crystal  space group  case  functional  remark  result
half-Heusler TaRuSb  -  electron transport  HSE06 with spin–orbit coupling  -  highest power factor over relaxation time (300 K) 11 ×10¹⁰ W/(m K² s); highest power factor over relaxation time (600 K) 37 ×10¹⁰ W/(m K² s); highest power factor over relaxation time (900 K) 67 ×10¹⁰ W/(m K² s)
ε-Bi2O3  #56  electron transport  HSE06 with spin–orbit coupling  -  highest power factor over relaxation time (300 K) 4.0 ×10¹⁰ W/(m K² s); highest power factor over relaxation time (600 K) 13 ×10¹⁰ W/(m K² s); highest power factor over relaxation time (900 K) 23 ×10¹⁰ W/(m K² s)
orthorhombic Ba1 Ge1 Sr1  #62  electron transport  HSE06 with spin–orbit coupling  -  highest power factor over relaxation time (300 K) 2.3 ×10¹⁰ W/(m K² s)
tetragonal Se2 Si1  #140  electron transport  r2SCAN with spin–orbit coupling  -  highest power factor over relaxation time (with a coefficient of at least 100 microvolt per K, 300 K) 3.2 ×10¹⁰ W/(m K² s); highest power factor over relaxation time (with a coefficient of at least 100 microvolt per K, 600 K) 37 ×10¹⁰ W/(m K² s)
CuAu-I Ga0.5Al0.5As  -  p-type conduction  HSE06 with spin–orbit coupling  -  highest power factor over relaxation time (with a coefficient of at least 100 microvolt per K, 300 K) 7.3 ×10¹⁰ W/(m K² s); highest power factor over relaxation time (with a coefficient of at least 100 microvolt per K, 600 K) 30 ×10¹⁰ W/(m K² s)
monoclinic Cu2 Ge1 K2 S4  #13  electron transport  r2SCAN with spin–orbit coupling  -  highest power factor over relaxation time (with a coefficient of at least 100 microvolt per K, 300 K) 2.6 ×10¹⁰ W/(m K² s)
YAP (YAlO3)  -  electron transport  r2SCAN with spin–orbit coupling  -  highest power factor over relaxation time (300 K) 9.2 ×10¹⁰ W/(m K² s); highest power factor over relaxation time (600 K) 24 ×10¹⁰ W/(m K² s); highest power factor over relaxation time (900 K) 37 ×10¹⁰ W/(m K² s)
rhombohedral Cu1 Lu1 O2  #166  electron transport  r2SCAN with spin–orbit coupling  -  highest power factor over relaxation time (with a coefficient of at least 100 microvolt per K, 300 K) 3.7 ×10¹⁰ W/(m K² s)
Ag2CuPSe4  I-4  holes  r2SCAN with spin–orbit coupling  The undoped crystal's own electrons and holes change the coefficient by 10 μV/K or more up to 10¹⁸ per cm³ at 600 K and up to 10¹⁹ at 900 K, and the second set's often at heavier doping and lower temperature too. Those values, of which some even have their sign reversed, hang on the gap, and on giving electrons and holes the same relaxation time. r2SCAN usually makes a gap too narrow. HSE06 gives these bands a gap of 1.22 eV  highest power factor over relaxation time (300 K) 36 ×10¹⁰ W/(m K² s); highest power factor over relaxation time (600 K) 64 ×10¹⁰ W/(m K² s); highest power factor over relaxation time (900 K) 73 ×10¹⁰ W/(m K² s)
Ba2Ag2SbP  P-6m2  holes  HSE06 with spin–orbit coupling  -  highest power factor over relaxation time (300 K) 2.5 ×10¹⁰ W/(m K² s); highest power factor over relaxation time (600 K) 9.2 ×10¹⁰ W/(m K² s); highest power factor over relaxation time (900 K) 18 ×10¹⁰ W/(m K² s)
triclinic K2Zn(H2P2O7)2·2H2O  #2  electron transport  r2SCAN with spin–orbit coupling  -  highest power factor over relaxation time (300 K) 3.0 ×10¹⁰ W/(m K² s); highest power factor over relaxation time (600 K) 8.4 ×10¹⁰ W/(m K² s); highest power factor over relaxation time (900 K) 15 ×10¹⁰ W/(m K² s)
rocksalt PbTe  -  p-type conduction  r2SCAN with spin–orbit coupling  The undoped crystal's own electrons and holes change the coefficient by 10 μV/K or more up to 10¹⁸ per cm³ at 300 K, up to 10¹⁹ at 600 K and up to 10²⁰ at 900 K, and the second set's often at heavier doping and lower temperature too. Those values hang on the gap, and on giving electrons and holes the same relaxation time. r2SCAN usually makes a gap too narrow. HSE06 gives these bands a gap of 0.20 eV  highest power factor over relaxation time (300 K) 65 ×10¹⁰ W/(m K² s); highest power factor over relaxation time (600 K) 140 ×10¹⁰ W/(m K² s); highest power factor over relaxation time (900 K) 240 ×10¹⁰ W/(m K² s)
hexagonal As1 Ga1 O1 Sr1  #186  electron transport  HSE06 with spin–orbit coupling  -  highest power factor over relaxation time (with a coefficient of at least 100 microvolt per K, 300 K) 7.1 ×10¹⁰ W/(m K² s); highest power factor over relaxation time (with a coefficient of at least 100 microvolt per K, 600 K) 27 ×10¹⁰ W/(m K² s); highest power factor over relaxation time (with a coefficient of at least 100 microvolt per K, 900 K) 89 ×10¹⁰ W/(m K² s)
Cu2InAlSe2S2  P1  holes  HSE06 with spin–orbit coupling  -  highest power factor over relaxation time (300 K) 16 ×10¹⁰ W/(m K² s); highest power factor over relaxation time (600 K) 45 ×10¹⁰ W/(m K² s); highest power factor over relaxation time (900 K) 67 ×10¹⁰ W/(m K² s)
chalcopyrite CdSiAs2  #122  electron transport  HSE06 with spin–orbit coupling  -  highest power factor over relaxation time (300 K) 11 ×10¹⁰ W/(m K² s); highest power factor over relaxation time (600 K) 43 ×10¹⁰ W/(m K² s); highest power factor over relaxation time (900 K) 84 ×10¹⁰ W/(m K² s)
trigonal In1 O8 Rb1 W2  #164  electron transport  HSE06 with spin–orbit coupling  The electrons are so heavy that they may hop rather than move in bands, which the calculation assumes  highest power factor over relaxation time (300 K) 11 ×10¹⁰ W/(m K² s); highest power factor over relaxation time (600 K) 8.1 ×10¹⁰ W/(m K² s); highest power factor over relaxation time (900 K) 6.8 ×10¹⁰ W/(m K² s)